Crystal  Symmetry  Theory  Remark  Result
cubic Ag  Im-3m  revPBE  -  unit cell volume (2 atoms) 37.40 Å³
cubic In5Mg3Pd4  P-43m  PET-OMat-S (machine-learned potential)  -  unit cell volume (12 atoms) 264.3 Å³
tetragonal AlGaSb2  P-4m2  AM05  -  unit cell volume 234.8 Å³; number of formula units Z 2; volume per atom 29.35 Å³
hexagonal SnAl2CdO6  P-6m2  PBEsol  -  unit cell volume 122.7 Å³; number of atoms in the cell 10
cubic In3Mg  Pm-3m  PBEsol  -  unit cell volume 95.69 Å³; number of formula units Z 1
tetragonal Ta2SrLi2S7  I4/mmm  MACE-MPA-0 (machine-learned potential)  doubtful: it relaxed to a cell whose proportions differ from the given one's by over 8%  unit cell volume 524.3 Å³; number of atoms in the cell 24
BaRuO3  P21/m  LDA  -  unit cell volume (Z = 2) 132.4 Å³; volume per atom 13.24 Å³
anti-K2NiF4-type Sr4Sb2O  -  PBEsol  -  unit cell volume 417.3 Å³; number of atoms in the cell 14; volume per atom 29.81 Å³
cubic AlIr6Rh  Fm-3m  r2SCAN  -  unit cell volume (Z = 4) 449.6 Å³
monoclinic Ge2BiSbSe5  Cm  r2SCAN  -  unit cell volume (18 atoms) 496.3 Å³; volume per atom 27.57 Å³
monoclinic Cu2LuGdSe4  P2/m  r²SCAN+rVV10  -  unit cell volume 181.0 Å³; number of atoms in the cell 8
cubic Cu2Te  Fm-3m  PBE  -  unit cell volume 235.7 Å³; number of formula units Z 4; volume per atom 19.64 Å³
trigonal W8Ta4KN16  P-3m1  r2SCAN  -  unit cell volume 370.0 Å³; number of atoms in the cell 29
monoclinic LiSe8  C2/m  r²SCAN+D3(BJ)  -  unit cell volume 455.8 Å³; number of formula units Z 2; volume per atom 25.32 Å³
AuIn4  Ccce  MACE-MPA-0 (machine-learned potential)  -  unit cell volume (Z = 4) 513.4 Å³; volume per atom 25.67 Å³
cubic HfPbO3  -  r2SCAN  -  unit cell volume (5 atoms) 69.86 Å³; volume per atom 13.97 Å³